Computed values

r2SCAN gives Cu2SBr2 (C2/m) an energy above the convex hull of 56 meV/atom, an E_coh of 3.01 eV atom⁻¹, a density of states at the Fermi energy of 0.55 per eV per atom, a γ_bare of 6.50 mJ/(mol K²) and a volumetric mass density of 4.49 g/cm3.
r2SCAN predicts that monoclinic Nb₃HfSc₂N₆ (C2/m) has an energy above the convex hull of 105 meV/atom, an E_coh of 6.89 eV atom⁻¹, a density of states at the Fermi energy of 0.30 per eV per atom, a γ_bare of 8.4 mJ/(mol K²), a volumetric mass density of 7.95 g/cm3 and a ΔHf (incl. SOC) of -1.687 eV atom⁻¹.